Q: What does r2SCAN+U give for InUCl4 [C2/c]?
A: The In 5s electron count per atom (filled states) is 1.9, the barycentre of the filled part of the In 5s band referenced to the valence band edge Ev is -3.28 eV, the In 5p electron count per atom (filled states) is 0.7, the U 6d electron count per atom (filled states) is 1.6, the U 5f electron count per atom (filled states) is 3.2 and the barycentre of the filled part of the U 5f band referenced to the valence band edge Ev is -0.20 eV.